Experimental results

Q: What conventional cell volume has been measured for HoP (NaCl type, Fm-3m, Z = 4, single crystal)?
A: 178 Å³.

Task: give the experimental result for LaB6 (CaB6 type, Pm-3m, Z = 1).
Answer: conventional cell volume 72 Å³